At the r2SCAN meta-GGA level, HBO2 (space group Pmn21) shows a cell volume V (Z = 2) of 51.12 Å³.
According to DFT (PBEsol), Sr<sub>3</sub>PbZr<sub>4</sub>As<sub>8</sub>O<sub>32</sub> (space group C2) has a cell volume V (96 atoms) of 1431 Å³.
At the DFT (PBEsol) level, MnP-type NiSi (space group Pnma) shows a cell volume V of 95.03 Å³ and a number of atoms in the cell of 8.
At the DFT (PBEsol) level, zirconia (ZrO<sub>2</sub>) (space group Pca2<sub>1</sub>) shows a cell volume V of 134.6 Å³ and a number of atoms in the cell of 12.